| Crystal | Symmetry | Case | Functional | Remark | Result |
|---|---|---|---|---|---|
| Sr₃Zn₄Ge₄ | No. 71 | (017) surface plane | r2SCAN+rVV10 | - | surface formation energy 0.95 J/m2 |
| Zr₂InN(0001) [P6₃/mmc] on CuAl(112̄) [C2/m] | - | - | r2SCAN+rVV10 | - | work of separation 3.67 J/m2; shortest film–substrate distance 2.62 Å; contact potential difference Φ(Zr₂InN) − Φ(CuAl) 0.18 eV |
| FeB-type LaCu | - | (001) surface plane, outermost layer LaCu, subsurface LaCu | r2SCAN | - | surface formation energy 1.04 J/m2 |
| CrRhAs | No. 189 | (101̄0) surface plane, 11.1 Å film | AM05 | not the ground state | vacuum work function 4.06 eV |
| Pt₂Ni₅ | No. 12 | (100) surface plane, 7.9 Å film | PBEsol+DMFT | - | maximum long-time d-shell magnetic moment in the paramagnetic phase 0.738 Bohr magnetons; largest equal-time local magnetic moment of any d shell 1.064 Bohr magnetons; mass enhancement m*/m 2.724 |
| Al₄PAs₃ | No. 115 | - | PET-MAD-S 1.6+D3(BJ) (machine-learned potential) | - | B0 73 GPa |
| delafossite CuRhO2 | R-3m | (01-12) surface, ending in O over CuRh, from the bulk band edges | r2SCAN | - | valence band maximum below the vacuum level 4.99 eV |
| MgTlSb | No. 129 | - | N12-SX | - | theoretical band-gap energy 0.38 eV |
| C₂H₁₂F₆N₂O₆P₂U₂ | No. 2 | - | r2SCAN+rVV10 | - | onset of opposite-spin states below the top of the valence band 2.87 eV; E_CBM(opposite spin) − E_CBM 0.95 eV |
| KLaS₂ | No. 166 | Sᵢ, in the growth that favours it most | r2SCAN+rVV10 with HSE06 band edges | - | defect formation energy at the valence band maximum (q = +4) 0.61 eV; defect formation energy at the valence band maximum (q = +3) 0.07 eV; defect formation energy at the valence band maximum (q = +2) -0.18 eV; defect formation energy at the valence band maximum (q = +1) 0.69 eV; defect formation energy at the valence band maximum (q = 0) 1.24 eV; defect formation energy at the valence band maximum (q = -2) 7.05 eV |
| PtP₂S₆ | No. 5 | Hᵢ, in the growth that favours it most | r2SCAN+rVV10 with HSE06 band edges | - | defect formation energy at the valence band maximum (q = +1) -0.16 eV; defect formation energy at the valence band maximum (q = 0) 1.27 eV; defect formation energy at the valence band maximum (q = -1) 2.93 eV |
| Co2IrPdSi2 | P-4m2 | - | PBEsol | - | N(E) within ~0.4 eV of EF 0.959 states/eV per atom |